Calculated properties

Within r2SCAN+rVV10, a (230)-oriented surface of NaMg2GaTe4 (space group #31) is found to have a surface energy per unit area of 0.38 J/m².